Calculated properties

| Compound | Space group | Functional | States at the Fermi level [per eV per atom] |
|---|---|---|---|
| HfRu4Al3 | Pmmm | r2SCAN | 0.73 |
| Sc3Rh2Al9 | Immm, no. 71 | r2SCAN | 0.24 |
| EuSi2 | P6/mmm | r2SCAN | 0.48 |
| Y2CoAgC | P4/mmm, no. 123 | r2SCAN | 0.43 |